Computed values

When RhSb2Se8 (space group P-1) is calculated with PBE, the unit-cell volume is 280.2 Å³ and the number of formula units Z is 1.
We ran r2SCANh on Zn16Nb7AsN24 (space group Pm) and found that its unit-cell volume (Z = 1) is 594.2 Å³.